Simulation summary

## CoMnTi2 [Fm-3m, no. 225]
r2SCAN results
plasma frequency: 3.14 eV
rms Fermi velocity: 4.18 ×10⁵ m/s
resistivity times mean free path: 22.7 ×10⁻¹⁶ Ω m²

## Al4CuPd3Y2 [P-4m2, no. 115]
r2SCAN results
plasma frequency: 5.23 eV
rms Fermi velocity: 5.50 ×10⁵ m/s
resistivity times mean free path: 10.6 ×10⁻¹⁶ Ω m²
lowest plasma frequency: 4.40 eV
highest plasma frequency: 5.60 eV
resistivity times mean free path along best axis: 9.07 ×10⁻¹⁶ Ω m²